Calculated properties

Q: What does HSE06 give for LiAuTe (Cmcm)?
A: The unit-cell volume is 333.8 Å³, the number of atoms in the cell is 12 and the volume per atom is 27.82 Å³.

Q: What does r2SCAN+D4 give for AgAlSiS4 (I-4)?
A: The unit cell volume is 304.1 Å³ and the number of formula units Z is 2.

Q: What does PBE give for InGa6ScN8 (P-42m)?
A: The cell volume V is 202.1 Å³ and the number of formula units Z is 1.

Task: estimate the PBEsol result for pyrochlore Zr2Y2O7.
Answer: conventional cell volume (88 atoms) 1135 Å³